Calculated properties

At the DFT-r2SCAN level, a neutral La vacancy (VLa) in LaPdIn2 in Cmcm (La-rich regime) shows a formation energy of the unrelaxed defect of 2.85 eV and a change in net magnetic moment of 0.0 μB.